DFT results

| Formula | Symmetry | System | Theory | Remark | Result |
|---|---|---|---|---|---|
| 2H-WS2 | P63/mmc | sulfur vacancy (VS) | r2SCAN+rVV10 with HSE06 band edges | - | (0/−) defect level above the top of the valence band 1.23 eV; (0/−) defect level below the bottom of the conduction band 0.43 eV |
| Mo5W2Ta | I4/mmm | - | r2SCAN | - | E_form -0.07 eV per atom |
| RhPdAgO4 | Imma | free carriers (electrons) | r2SCAN + spin-orbit coupling | The undoped crystal's own electrons and holes change the coefficient by 10 μV/K or more up to 10¹⁸ per cm³ at 300 K, up to 10¹⁹ at 600 K and up to 10²⁰ at 900 K, and the second set's often at heavier doping and lower temperature too. Those values hang on the gap, and on giving electrons and holes the same relaxation time. r2SCAN usually makes a gap too narrow. HSE06 gives these bands a gap of 1.21 eV | maximum power factor per unit relaxation time (PF/τ) at room temperature 13 ×10¹⁰ W/(m K² s); maximum power factor per unit relaxation time (PF/τ) at 600 K 30 ×10¹⁰ W/(m K² s); maximum power factor per unit relaxation time (PF/τ) at 900 K 39 ×10¹⁰ W/(m K² s) |
| Ni15CrGe4 | P4/mmm | - | r2SCAN + spin-orbit coupling | - | spin part of the magnetisation 0.09 T |
| Au3NiLa3 | Imm2 | - | r2SCAN | - | real permittivity ε′ at 633 nm -5.2; ε″(633 nm) 14 |
| NpBiBr6 | C2/m | - | r2SCAN+rVV10 | - | electric field gradient (EFG) Vzz at bismuth nuclei 10.5 ×10²¹ V/m²; EFG asymmetry (Bi) 0.06; Bi quadrupolar coupling magnitude 107 MHz; frequency of the uppermost Bi NQR line 17.8 MHz |
| Co2NbTaGe2 | P-4m2 | - | PBEsol | - | static relative permittivity 31.1 |
| Zn2Sr3Ba | C2/m | - | r2SCAN | - | number of 5p electrons per barium atom in filled states 6.0; centre of gravity of the occupied Ba 5p states with respect to the Fermi energy -14.52 eV; number of 3d electrons per zinc atom in filled states 10; centre of gravity of the occupied Zn 3d states with respect to the Fermi energy -7.36 eV |
| ZrTa5C6 | C2/m | - | r2SCAN | - | incompressibility 321 GPa |
| AlZn2CuLa | Imm2 | - | r2SCAN | - | real permittivity ε′ at 633 nm -1.5; ε″(633 nm) 16 |
| SmNaP2S6 | P21/c | - | r2SCAN | - | average Bader charge of Na 0.89 e; average Bader charge of Sm 2.00 e; average Bader charge of P 1.40 e; average Bader charge of S -0.95 e |
| NpSm3Rb4S8 | R-3m | - | r2SCAN+rVV10 | - | non-4f contribution to the total magnetic moment 4 μB per formula unit; magnetization excluding 4f moments 0.10 T |